First-principles data

At the r2SCAN meta-GGA level, NaPr2IrO6 (P21/c) shows a sizes of spin moments without 4f moments (with spin-orbit coupling, Ir) of 0.74 μB.
At the r2SCAN+rVV10 level, cesium erbium neptunium sulfide (Cs2Er2NpS6) (C2/m, monoclinic) shows a sizes of spin moments without 4f moments (with spin-orbit coupling, Np) of 2.80 μB.